Simulation summary

## CoCu2 (space group P-3m1)
GGA-PBEsol results
volume of the conventional unit cell (Z = 1): 33.00 Å³

## Sc2IrAg (space group Fm-3m)
LDA results
volume of the conventional unit cell (16 atoms): 271.7 Å³

## Ca2Pd3Ge (space group R-3m)
r²SCAN results
volume of the conventional unit cell (hexagonal axes, 18 atoms): 336.2 Å³
volume per atom: 18.68 Å³

## MnCo2Al4 (space group R-3m)
GGA-PBEsol results
volume of the conventional unit cell (hexagonal axes, 21 atoms): 274.1 Å³

## NiGeAs (space group F-43m)
LDA results
volume of the conventional unit cell (Z = 4): 184.1 Å³

## Mg3BeGa8Te16 (space group P-4)
r²SCAN results
volume of the conventional unit cell (Z = 1): 887.0 Å³

## TaRhAu2 (space group Pmma)
r²SCAN results
volume of the conventional unit cell (Z = 2): 134.2 Å³
volume per atom: 16.77 Å³

## LuZrO3F (space group Pc)
r²SCAN results
volume of the conventional unit cell (Z = 2): 145.3 Å³